Computed values

According to r²SCAN, rhombohedral CaCdO2 (R-3m, No. 166) has a formation energy of -2.3 eV/atom.

At the r²SCAN+rVV10 level, cubic Sr4Bi3 (I-43d, No. 220) shows a formation energy of -1.1 eV/atom.

At the r²SCAN level, triclinic Li16CuTi5Nb2Si8O39(O2) (P1, No. 1) shows a formation energy of -2.7 eV/atom.

At the r²SCAN level, TmAl3(BO3)4 (R32) shows a formation energy of -3.1 eV/atom.

According to vdW-DF2, tetragonal Pb3Hg3S2Te4 (P4mm, No. 99) (remark: doubtful: it includes the strain energy of another functional's geometry) has a formation energy of -0.1 eV/atom.

According to r²SCAN, Cr5Ni5Rh2 (C2/m) has a formation energy of 0.0 eV/atom.

At the r²SCAN level, tetragonal CoPt12Ni3 (P4/mmm, No. 123) (remark: doubtful: it includes the strain energy of another functional's geometry) shows a formation energy of -0.1 eV/atom.

At the r²SCAN level, trigonal CmCuZnP2 (P3m1, No. 156) shows a formation energy of -0.8 eV/atom.

According to r²SCAN+rVV10, monoclinic Pd2VTe3 (P2_1/m, No. 11) has a formation energy of -0.4 eV/atom.

At the DFT-LDA level, trigonal In5AlAs2Sb4 (P3m1, No. 156) (remark: doubtful: it includes the strain energy of another functional's geometry) shows a formation energy of -0.1 eV/atom.

At the r²SCAN level, Sc4AuSbO (Cmcm) shows a formation energy of -1.5 eV/atom.

At the r²SCAN level, LiUN2 (I41/amd) shows a formation energy of -1.4 eV/atom.